DFT results

compound & space group & theory & remark & result \\
\hline
polar lithium osmate (LiOsO3) & - & DFT (r2SCAN) & - & phonon entropy at 50 K 3.5 J/(mol K); phonon entropy at 100 K 16.0 J/(mol K); phonon entropy at 200 K 51.0 J/(mol K); phonon entropy at 298 K 83.5 J/(mol K); phonon entropy at 600 K 157.0 J/(mol K); phonon entropy at 1000 K 217.5 J/(mol K) \\
Zn7Pd(O2)8 & R-3 & harmonic phonons (r2SCAN, with PBEsol+U's Born charges) & - & first phonon band gap edge ratio from r2SCAN (upper/lower, 1 when there is no gap) 1.84; zero-point energy (ZPE) calculated with r2SCAN 65.9 meV atom⁻¹; DFT (r2SCAN) vibrational entropy at T = 298 K 466 J/(mol K); harmonic heat capacity C$_{V}$ at 298 K (r2SCAN) 463 J/(mol K) \\
Mo$_{2}$CrPdN & No. 123 & PBEsol+DMFT & - & Sommerfeld parameter γ 26.195 mJ/(mol K²) \\
Sr2AgBi & P4/mmm & r2SCAN+rVV10 & - & E_above_hull 137 meV atom⁻¹; cohesive energy per atom 3.07 eV/atom; electronic DOS g(E$_{F}$) 0.30 per eV per atom; unenhanced Sommerfeld coefficient γ 2.84 mJ/(mol K²); ρ$_{calc}$ 6.44 g/cm3; heat of formation with spin-orbit effects included -0.660 eV/atom \\
non-crystalline Ge$_{5}$Se$_{63}$S$_{32}$ (at.%) & - & r2SCAN+rVV10 & a learned potential made the glass & vibrational contribution to the entropy at room temperature 4.85 k_B per atom; ZPE 30.8 meV atom⁻¹ \\
RbCu$_{2}$TeSe & No. 107 & DFT (r2SCAN) & - & E_above_hull 0.0 meV atom⁻¹; cohesive energy per atom 3.25 eV/atom; electronic DOS g(E$_{F}$) 0.29 per eV per atom; unenhanced Sommerfeld coefficient γ 3.35 mJ/(mol K²); ρ$_{calc}$ 5.65 g/cm3; heat of formation with spin-orbit effects included -0.585 eV/atom \\
TlCuTiS$_{3}$ & No. 36 & r2SCAN+rVV10, harmonic & - & first phonon band gap edge ratio from r2SCAN (upper/lower, 1 when there is no gap) 1; zero-point energy (ZPE) calculated with r2SCAN 35.0 meV atom⁻¹; DFT (r2SCAN) vibrational entropy at T = 298 K 207.6 J/(mol K) \\
Mg$_{4}$Pd$_{5}$Pt$_{4}$ & No. 87 & DFT (r2SCAN) & - & E_above_hull 43 meV atom⁻¹; cohesive energy per atom 4.42 eV/atom; electronic DOS g(E$_{F}$) 0.52 per eV per atom; unenhanced Sommerfeld coefficient γ 16.0 mJ/(mol K²); ρ$_{calc}$ 11.75 g/cm3; heat of formation with spin-orbit effects included -0.555 eV/atom \\